Computed values

ordered Sn$_{0.75}$Ge$_{0.25}$O$_2$ (Immm)
functional: evGW0 from r²SCAN
minimum vertical QP gap in eigenvalue-only self-consistent GW with fixed W (evGW0): 3.61 eV

AsBa$_3$Bi (Pnma)
functional: evGW0 from r²SCAN
minimum vertical QP gap in eigenvalue-only self-consistent GW with fixed W (evGW0): 1.45 eV